1. VW$_{2}$MoSe$_{8}$ (No. 156): PBE+D3(BJ) (remark: another spin order may be lower) magnetic moment per formula unit 0.84 μB
2. CeNiZn (No. 189): DFT (r2SCAN) magnetic moment per formula unit 0.44 μB
3. PuPd (No. 62): DFT-PBEsol magnetic moment per formula unit 5.59 μB
4. PmPd$_{7}$As$_{2}$ (No. 225): DFT (r2SCAN) (remark: 4f moments left out) magnetic moment per formula unit 0.00 μB
5. MgIn2Te4 (I-4): DFT (r2SCAN) magnetic moment per formula unit 0.00 μB
6. Ba2SnIrO6 (Fm-3m): DFT (r2SCAN) magnetic moment per formula unit 1.0 μB
7. ZnAlAsSe (No. 24): hybrid DFT (HSE06) magnetic moment per formula unit 0.00 μB
8. Li3BiS3 (R3c): DFT (r2SCAN) magnetic moment per formula unit 0.00 μB
9. BeCoSi$_{2}$O$_{6}$ (No. 72): r²SCAN+U magnetic moment per formula unit 0.00 μB
10. ScNiAg$_{3}$Bi$_{3}$ (No. 25): r²SCAN+rVV10 magnetic moment per formula unit 0.00 μB
11. FeGa2O4 (Imma): r²SCAN+U magnetic moment per formula unit 0.00 μB
12. LiCoBr$_{4}$ (No. 82): DFT (r2SCAN) magnetic moment per formula unit 0.00 μB
13. ZnGaO(PO$_{4}$) (No. 12): DFT (r2SCAN) magnetic moment per formula unit 0.00 μB
14. cubic potassium trifluoromanganate: DFT (LDA) (remark: in its own antiferromagnetic order) magnetic moment per formula unit 0.00 μB
15. CoCuPd$_{8}$ (No. 65): hybrid DFT (HSE06) (remark: another spin order may be lower) magnetic moment per formula unit 4.67 μB
16. TiFeH2 (Pmma): DFT (r2SCAN) (remark: another spin order may be lower) magnetic moment per formula unit 1.97 μB